| Formula | Symmetry | Functional | Volume of the conventional unit cell [Å³] | Number of formula units Z |
|---|---|---|---|---|
| BeTi | Pm-3m | GGA-PBE | 25.23 | 1 |